Simulation summary

Task: estimate the r2SCAN+rVV10 result for Ru(0001) deposited on YPO4(100).
Answer: interfacial distance 2.14 Å

Task: estimate the r2SCAN+rVV10 result for RuAl(110) deposited on MoO2(010).
Answer: interfacial distance 1.39 Å

Task: estimate the r2SCAN+rVV10 result for Sb(0001) deposited on SnO2(101).
Answer: interfacial distance 2.19 Å